First-principles data

Formula & Symmetry & System & Functional & Result \\
\hline
Ga4Sb3As & P-43m & C on Sb's site, in the growth that favours it most & r²SCAN+rVV10 with HSE06 band edges & formation energy with the Fermi level at midgap 1.90 eV \\
CaIrIn$_{5}$ & P4/mmm, tetragonal & - & r²SCAN & hyperbolic window width 0.00 eV; mean ε2 over 800–2500 nm (interband only, no Drude term) 35 \\
cristobalite-like germanium diselenide & I$\bar{4}$2d, tetragonal & native Ge interstitial (Ge$_{\mathrm{i}}$) & r²SCAN+rVV10 with HSE06 band edges & transition level (0/2+) above E$_{v}$ 1.15 eV; transition level (0/2+) below E$_{c}$ 1.22 eV; acceptor level (-/0) above E$_{v}$ 1.80 eV; acceptor level (-/0) below E$_{c}$ 0.57 eV; double acceptor level (2-/-) above E$_{v}$ 1.81 eV; double acceptor level (2-/-) below E$_{c}$ 0.56 eV \\
C$_{18}$H$_{8}$N$_{4}$Se$_{2}$Te$_{2}$ & P$\bar{1}$, triclinic & - & r²SCAN+rVV10 & solar absorptance of an opaque sample 78 %; T$_{lum}$ (film thickness 10 nm) 87 %; hyperbolic window width 0.73 eV; mean ε2 over 800–2500 nm (interband only, no Drude term) 2.2 \\